Computed values

Calculations on rhombohedral Bi2Se3 (R-3m) with r2SCAN+D3 yield a volume of the unit cell (hexagonal axes) of 436.2 Å³ and a number of atoms in the cell of 15.
Calculations on tetragonal La₂Rh₄ZnP₃ (P-4m2) with r2SCAN yield a unit cell volume of 171.0 Å³ and a number of atoms in the cell of 10.
Calculations on Ti5FeSn2O (Cm) with r2SCAN yield a unit-cell volume (18 atoms) of 282.9 Å³.
With r2SCAN, we obtain for CoPd2Sn4 (R-3m) a unit cell volume (hexagonal axes, Z = 3) of 426.3 Å³.
Calculations on half-Heusler LiMgP (F-43m) with rev-vdW-DF2 yield a unit-cell volume of 215.6 Å³ and a number of atoms in the cell of 12.
Calculations on Pt2Al3 (P-3m1) with PBE+D3 yield a unit cell volume of 78.95 Å³ and a number of atoms in the cell of 5.
Calculations on tetragonal Pd₅GaAs (P4/mmm) with r2SCAN yield a unit cell volume of 107.9 Å³, a number of formula units Z of 1 and a volume per atom of 15.41 Å³.
Calculations on Co3Ga2 (R-3m) with PBEsol yield a unit cell volume (hexagonal axes) of 172.7 Å³ and a number of formula units Z of 3.